First-principles data

PBEsol+D3(BJ) run on CsAuO2 (C2/m) (remark: doubtful: it relaxed to a cell whose proportions differ from the given one's by over 8%) finished: unit cell volume (Z = 2) = 151.4 Å³
HSE06 run on K2RbCs3Sb2 (P3m1, No. 156) finished: unit cell volume = 403.3 Å³, number of atoms in the cell = 8
PBEsol+D3(BJ) run on SrGeSO6 (P312, No. 149) finished: unit cell volume (Z = 1) = 104.7 Å³
r2SCAN run on Sc12Cu5Bi (Immm) finished: unit cell volume (Z = 2) = 749.5 Å³
r2SCAN run on CaSiF6 (Fm-3m, No. 225) finished: unit cell volume = 486.9 Å³, number of formula units Z = 4
PBE run on ZrGe3O8 (C222, No. 21) finished: unit cell volume (Z = 2) = 283.7 Å³
LDA run on ZrHfO4 (P-4m2, No. 115) finished: unit cell volume = 64.14 Å³, number of atoms in the cell = 6
HSE06 run on BaSnN2 (I-42d) finished: unit cell volume = 294.6 Å³, number of formula units Z = 4